- tetragonal La2Pt3CuAs4 in P-4m2, #115: r2SCAN meta-GGA electrons per atom (filled shells, La 5d) 2.1, band centre from the Fermi level (filled shells, La 5d) -3.19 eV, electrons per atom (filled shells, La 4f) 0.2, band centre from the Fermi level (filled shells, La 4f) -1.99 eV, electrons per atom (filled shells, Pt 5d) 8.8, band centre from the Fermi level (filled shells, Pt 5d) -4.08 eV